Simulation summary

Task: estimate the r2SCAN+U result for monoclinic Ba<sub>2</sub>F<sub>10</sub>Mg<sub>2</sub>Mn (space group C2/m, No. 12).
Answer: bulk modulus B<sub>0</sub> 72 GPa